[r²SCAN + SOC] NbFe2Pd6 (No. 12): magnetic anisotropy constant = 0.43 MJ/m³, magnetic anisotropy energy = 0.18 meV per magnetic atom, magnetic anisotropy field = 1.8 T, magnetic hardness parameter = 1.20, bound on the energy product = 76 kJ/m³, spin magnetisation = 0.62 T
[r²SCAN + SOC] Rh2MoO6 (No. 136) (remark: The undoped crystal's own electrons and holes change the coefficient by 10 μV/K or more up to 10²¹ per cm³ at 300 K, up to 10²¹ at 600 K and up to 10²¹ at 900 K, and the second set's often at heavier doping and lower temperature too. Those values, of which some even have their sign reversed, hang on the overlap, and on giving electrons and holes the same relaxation time. r2SCAN can close a real gap. HSE06 gives these bands a gap of 0.63 eV): undoped Seebeck coefficient with scattering by density of states (300 K) = -63 μV/K, undoped Seebeck coefficient with scattering by density of states (600 K) = -58 μV/K, undoped Seebeck coefficient with scattering by density of states (900 K) = -77 μV/K
[r²SCAN] Pa4H15 (No. 220): states at Fermi level with spin-orbit coupling = 0.31 per eV per atom
[r²SCAN+rVV10] Na4Ra3P4 (No. 71): nearest neighbours (P–P) = 2.29 Å, nearest neighbours (Na–P) = 2.92 Å, nearest neighbours (Ra–P) = 3.38 Å
[r²SCAN] Fe3Al8 (C2/c): bulk modulus = 114 GPa
[r²SCAN+U+rVV10] nickel tungstate (No. 13): elongation of the equilibrium shape = 1.1, flatness of the equilibrium shape = 1.22, share of the equilibrium shape on its main form of face = 24 %, mean surface energy of the equilibrium shape = 1.18 J/m², formation energy of a 5 nm particle = -1.844 eV per atom, sphericity of the equilibrium shape = 0.93
[r²SCAN+rVV10] AgHg2AlTe4(103) slab (No. 82): surface energy = 0.4 J/m²
[r²SCAN+rVV10 with HSE06 band edges] Rb5LiO2Te (No. 123), nitrogen on the oxygen site (N_O): unpaired electrons (charge +1) = 2, unpaired electrons (charge 0) = 1